Calculated properties

DFT (r2SCAN) run on tetragonal Ga6CoBa (space group P4/mmm) finished: N(E_F) = 0.32 per eV per atom
MACE-MPA-0 (machine-learned potential) run on tetragonal Al2Ru5Ta2Ti (space group P4/mmm) finished: lowest ω_opt(Γ) (< 0 if imaginary) = 54.67 cm⁻¹